DFT results

scheelite-type CaO4W
functional: DFT (r2SCAN)
electron effective mass m*: 3.70 mₑ

BaBiF2Sr [I4mm]
functional: r2SCAN+rVV10
Fermi-level density of states g(EF) in the presence of SOC: 0.16 per eV per atom

Ge6Ti2W [C222]
functional: DFT (r2SCAN)
lightness in the CIE L*a*b* color space: 79
a* (CIELAB colour): -1
colour coordinate b*: 1
colour coordinate C* (CIELAB): 1

Nb4Ni2In5 [P2/m]
functional: DFT (r2SCAN)
imaginary part of the dielectric constant due to interband transitions at 0.5 eV: 56
imaginary part of the dielectric constant due to interband transitions at 0.75 eV: 42
imaginary part of the dielectric constant due to interband transitions at 1 eV: 34
imaginary part of the dielectric constant due to interband transitions at 1.25 eV: 34
imaginary part of the dielectric constant due to interband transitions at 1.5 eV: 31
imaginary part of the dielectric constant due to interband transitions at 2 eV: 24

U(BH4)3 [Fm-3c]
functional: DFT (r2SCAN)
NN B–H separation: 1.23 angstrom
NN U–H separation: 2.38 angstrom

Br6MnNiRb2 [Fm-3m]
functional: r2SCAN+U+rVV10 shifted to the HSE06 gap
α at 589 nm (direct transitions only): 0.00 per μm
photovoltaic efficiency limit of a 0.5 μm film from direct optical transitions: 3.3 %

Mo3VS5Se3 [P3m1], neutral Mo vacancy (site 3 of 3), 36-atom cell
functional: PBEsol+DMFT
largest persistent d-electron local moment in the paramagnet: 0.508 μ_B
maximum instantaneous local moment of a d shell: 1.841 μ_B

BNZr4(101) surface [Imma]
functional: DFT (r2SCAN)
E_vac − EF: 4.20 eV